First-principles data

## La3NSe2 (C2/c)
r2SCAN+rVV10 results
number of 5d electrons per lanthanum atom in filled states: 1.8
normalized first moment of the occupied La 5d projected density of states about E<sub>F</sub>: -2.84 eV
number of 4f electrons per lanthanum atom in filled states: 0.2
normalized first moment of the occupied La 4f projected density of states about E<sub>F</sub>: -2.50 eV
number of 2p electrons per nitrogen atom in filled states: 4.0
normalized first moment of the occupied N 2p projected density of states about E<sub>F</sub>: -2.82 eV

## triclinic CoPt<sub>4</sub>Cu<sub>5</sub> (P-1, #2), (001)-oriented surface, 11.3 Å film
DFT-r2SCAN results
DOS within ~0.2 eV of E<sub>F</sub>: 0.578 states/eV per atom
spin polarisation in the vicinity of the Fermi level: -27.74 %
largest single-site spin moment (m<sub>max</sub>): 2.270 μ_B

## Ti3B2 (P4/mbm)
DFT-HSE06 results
theoretical band gap: 0.00 eV

## rhombohedral La<sub>2</sub>Co<sub>3</sub>Sn (R-3m, #166)
DFT-r2SCAN results
number of 5d electrons per lanthanum atom in filled states: 2.5
normalized first moment of the occupied La 5d projected density of states about E<sub>F</sub>: -2.23 eV
number of 4f electrons per lanthanum atom in filled states: 0.2
normalized first moment of the occupied La 4f projected density of states about E<sub>F</sub>: -1.45 eV
number of 3d electrons per cobalt atom in filled states: 7.7
normalized first moment of the occupied Co 3d projected density of states about E<sub>F</sub>: -2.30 eV

## Sr2AuSi2 (C2/m)
DFT-r2SCAN results
imaginary dielectric function ε<sub>2</sub> (interband only) at 3 eV: 11
imaginary dielectric function ε<sub>2</sub> (interband only) at 5 eV: 6.4

## Ca3TeSe2 (P-3m1), at 300 K
r2SCAN+rVV10 results
median MFP of heat-carrying phonons: 33 nm
median v<sub>g</sub> of heat-carrying phonons: 2.2 km/s
median heat-carrier lifetime: 14 ps

## AlV3O6F2 (C2/m)
r2SCAN+U results
formation energy: -2.85 eV/atom

## monoclinic Cu<sub>4</sub>ScInAl<sub>2</sub>S<sub>4</sub>Se<sub>4</sub> (C2, #5), +1% biaxial strain in the (100) plane
DFT-HSE06 results
theoretical minimum vertical band gap: 2.110 eV